triclinic ordered GeSe₀.₂₅S₀.₇₅ [P1̄], point defect v_Se, at the chemical potential limit most favorable to the defect / r2SCAN+rVV10 with HSE06 band edges (remark: further charges may be stable) / formation energy (EF = Eg/2): 1.75 eV
orthorhombic Mg₂CdTeSe₂ [Cmc2₁] / r2SCAN and r2SCAN+rVV10 (remark: signs depend on the cell's orientation) / linear electrooptic coefficient r33 (ionic term): 0.22 pm/V / linear electrooptic coefficient r42 (ionic term): 0.20 pm/V / linear electrooptic coefficient r23 (ionic term): 0.09 pm/V / linear electrooptic coefficient r51 (ionic term): 0.01 pm/V / linear electrooptic coefficient r13 (ionic term): -0.02 pm/V